Calculated properties

Task: estimate the r2SCAN result for La₃RhAl₃Si₂ in P6̄2m, hexagonal.
Answer: number of electrons in occupied 3p states per Al atom 2.0, occupied Al 3p band center relative to the Fermi level -3.00 eV, number of electrons in occupied 3p states per Si atom 2.9 and occupied Si 3p band center relative to the Fermi level -2.31 eV

Q: What does r2SCAN give for Ta₀.₅₄Al₀.₂₉Ti₀.₁₇O₂.₁₂₅ glass (remark: a learned potential made the glass)?
A: The total dielectric constant (electronic + ionic) is 15.322.

Q: What does PBEsol give for pyrite-type TiO₂ in Pa3̄, cubic?
A: The softest optical mode frequency at q = 0 (negative if unstable) is -243.3 cm⁻¹.

Task: estimate the PBEsol result for In₄GeS₃ in I4/mmm, tetragonal (at a pressure of 1 GPa).
Answer: density of states within about 0.2 eV of the Fermi energy 0.258 states/eV per atom